ZrMnIr (Cmcm) | DFT (r2SCAN) | net magnetic moment 0.15 μB per formula unit
Li2TaSbO6 (P2/c) | DFT (r2SCAN) | total spin moment 0.00 μB per formula unit